Simulation summary

Calculations on Ba$_{3}$CaSn$_{2}$O$_{6}$ (P$\bar{3}$m1) with HSE yield a high-frequency dielectric constant of 4.33, a real part of the refractive index of 2.08, a birefringence of 0.052, a reflectance in the transparent region below the gap of 0.123 and an optical polarizability of 28.8 Å³ per formula unit.

Calculations on TiW(PO$_{4}$)$_{3}$ (R3c) with HSE yield a high-frequency dielectric constant of 3.36, a real part of the refractive index of 1.83, a birefringence of 0.043, a reflectance in the transparent region below the gap of 0.086 and an optical polarizability of 24.3 Å³ per formula unit.

With r²SCAN, we obtain for GeO (P2$_{1}$2$_{1}$2$_{1}$) a high-frequency dielectric constant of 6.38, an ionic dielectric constant ε$_{ion}$ of 7.12, a real part of the refractive index of 2.52, a birefringence of 0.356, a reflectance in the transparent region below the gap of 0.187 and an optical polarizability of 4.73 Å³ per formula unit. In experiments on GeO (amorphous), the refractive index is 1.78.

Calculations on Bi$_{2}$ZnPtO$_{6}$ (P2$_{1}$/c) with HSE yield a high-frequency dielectric constant of 6.46, a real part of the refractive index of 2.54, a birefringence of 0.232, a reflectance in the transparent region below the gap of 0.189 and an optical polarizability of 19.5 Å³ per formula unit.

With B3LYP, we obtain for Ba$_{7}$MgW$_{8}$O$_{32}$ (P1) a high-frequency dielectric constant of 3.07, a minimum optical phonon frequency at q = 0 of 38 cm-1 and a wavenumber of the highest vibrational mode at the Brillouin zone center with TO–LO splitting of 953 cm-1.

With HSE, we obtain for Ba$_{2}$YBiO$_{6}$ (R$\bar{3}$) a high-frequency dielectric constant of 4.11, a real part of the refractive index of 2.03, a birefringence of 0.015, a reflectance in the transparent region below the gap of 0.115 and an optical polarizability of 19.3 Å³ per formula unit.

Calculations on MgCoP4O12 (C2/c) with HSE yield a high-frequency dielectric constant of 2.55, a real part of the refractive index of 1.60, a birefringence of 0.018, a reflectance in the transparent region below the gap of 0.053 and an optical polarizability of 17.3 Å³ per formula unit.

Calculations on Ho$_{2}$ZnS$_{4}$ (Pnma) with HSE yield a high-frequency dielectric constant of 5.23, a real part of the refractive index of 2.29, a birefringence of 0.012, a reflectance in the transparent region below the gap of 0.153 and an optical polarizability of 23.1 Å³ per formula unit.

Calculations on Gd$_{2}$ZrO$_{5}$ (Cmcm) with HSE yield a high-frequency dielectric constant of 3.54, a real part of the refractive index of 1.88, a birefringence of 0.046, a reflectance in the transparent region below the gap of 0.094 and an optical polarizability of 14.2 Å³ per formula unit.

Calculations on Sr$_{3}$LaMn$_{2}$Ti$_{2}$O$_{12}$ (R$\bar{3}$m) with HSE yield a high-frequency dielectric constant of 7.16, a real part of the refractive index of 2.68, a birefringence of 0.038, a reflectance in the transparent region below the gap of 0.208 and an optical polarizability of 37.7 Å³ per formula unit.

With HSE, we obtain for zinc-blende InP (F-43m) a high-frequency dielectric constant of 9.07, a real part of the refractive index of 3.01, a birefringence of 0.000, a reflectance in the transparent region below the gap of 0.252 and an optical polarizability of 8.87 Å³ per formula unit. Experimentally, it has an electronic permittivity of 9.55 (zincblende) and a refractive index of 3.41 (at 700 nm).

Calculations on 4H-PbI2 (P63mc) with HSE yield a high-frequency dielectric constant of 5.48, a real part of the refractive index of 2.34, a birefringence of 0.301, a reflectance in the transparent region below the gap of 0.161 and an optical polarizability of 18.2 Å³ per formula unit. In experiments on PbI2 (P-3m1), the electronic permittivity is 6.1 (in the basal plane, infrared reflectivity) and the refractive index is 2.7.

With HSE, we obtain for Mg$_{5}$Te$_{4}$Se (P3m1) a high-frequency dielectric constant of 4.85, a real part of the refractive index of 2.20, a birefringence of 0.034, a reflectance in the transparent region below the gap of 0.141 and an optical polarizability of 42.8 Å³ per formula unit.

With r²SCAN, we obtain for Al$_{2}$O$_{3}$ (R$\bar{3}$c) (remark: a coarse k-mesh leaves it low) a high-frequency dielectric constant of 3.1. In experiments on it, the electronic permittivity is 3.1 (single crystal, 300 K).

With HSE, we obtain for hauerite (MnS$_{2}$) a high-frequency dielectric constant of 6.67, a real part of the refractive index of 2.58, a birefringence of 0.000, a reflectance in the transparent region below the gap of 0.195 and an optical polarizability of 8.67 Å³ per formula unit. Experiment gives it an electronic permittivity of 6.139 (hauerite, pyrite type, infrared spectrum) and a refractive index of 2.634 (at 852 nm).

Calculations on AgZnGaSe$_{3}$ (Cm) with r²SCAN and r²SCAN+rVV10 yield a high-frequency dielectric constant of 7.48, an ionic dielectric constant ε$_{ion}$ of 2.79, a real part of the refractive index of 2.74, a birefringence of 0.019, a reflectance in the transparent region below the gap of 0.216 and an optical polarizability of 23.3 Å³ per formula unit.